DFT results

monoclinic hafnium oxide (P2_1/c, #14), point defect B_Hf; r2SCAN with HSE06 band edges; transition level above valence band (0/-1): 1.14 eV; transition level below conduction band (0/-1): 4.55 eV
orthorhombic rubidium manganese uranium selenide (RbMnUSe3) (Cmcm, #63); r2SCAN+rVV10; states at the Fermi level per eV per atom of its element (Mn 3d): 0.24; states at the Fermi level per eV per atom of its element (U 6d): 0.29; states at the Fermi level per eV per atom of its element (U 5f): 0.52; states at the Fermi level per eV per atom of its element (Se 4p): 0.035
triclinic SnNH3ICl (P-1, #2); rev-vdW-DF2; density: 3.70 g/cm³; energy above competing phases: 10 meV/atom
rhombohedral indium gallium phosphide (InGa6P7) (R3m, #160), under biaxial strain of +1% in the (0001) plane; HSE06; lowest optical phonon at the zone centre (negative if imaginary): 42.74 cm⁻¹
orthorhombic holmium zinc sulfide (Ho2ZnS4) (Pnma, #62); r2SCAN; rms displacement along one axis at 298 K (Ho): 0.094 Å; rms displacement along one axis at 298 K (Zn): 0.111 Å; rms displacement along one axis at 298 K (S): 0.096 Å
orthorhombic titanium tantalum boride (Ti2TaB) (Cmcm, #63); r2SCAN; interband ε2 (0.5 eV): 44; interband ε2 (0.75 eV): 40; interband ε2 (1 eV): 40; interband ε2 (1.25 eV): 35; interband ε2 (1.5 eV): 29; interband ε2 (2 eV): 27
orthorhombic Ba-Sr compound Ba5Sr6 (Immm, #71); r2SCAN; magnetisation: 0.003 T; spin polarisation at Fermi level: 12 %
orthorhombic tantalum titanium silicide (TaTiSi2) (Pmn2_1, #31); PBEsol; lowest optical phonon at the zone centre (negative if imaginary): 119.8 cm⁻¹; electron-phonon coupling constant λ: 0.410; electrons' mean free path at 300 K: 5.583 nm
monoclinic YSb3Te6 (P2_1/m, #11); r2SCAN+rVV10; volume: 33.3 Å³/atom
orthorhombic Y-Pt compound Y5Pt6 (Cmmm, #65); r2SCAN; wavelength (dip in reflectance): 660 nm; reflectance (dip in reflectance): 42 %
orthorhombic Pt-Cu-Sn compound Pt6Cu5Sn (Immm, #71); r2SCAN; volume: 14.1 Å³/atom
orthorhombic tungsten trioxide (WO3) (P2_12_12_1, #19), (021)-oriented surface, on: cation; r2SCAN+U; adsorption energy of H2O on a metal or metalloid ion: -1.52 eV; adsorption energy of NH3 on a metal or metalloid ion: -1.72 eV; adsorption energy of H2O on a metal or metalloid ion less that of NH3: 0.20 eV
cubic Cr-Cu compound CrCu7 (Fm-3m, #225); r2SCAN; nearest neighbours (Cr–Cu): 2.57 Å; nearest neighbours (Cu–Cu): 2.57 Å
Ni8Si2B (C2/m); r2SCAN; colour CIELAB (L*): 77; colour CIELAB (a*): 3; colour CIELAB (b*): 4; colour CIELAB (C*): 5
triclinic Ga4Se3S5 (P1, #1); GLLB-SC; mean electron effective mass: 0.32 m_e
tetragonal Mg-Pt-Al compound Mg3Pt12Al (P4/mmm, #123); r2SCAN; absorption of a small sphere in water (400 to 700 nm): 12 μm²/μm³; absorption of a small sphere in water (700 to 1350 nm): 4.3 μm²/μm³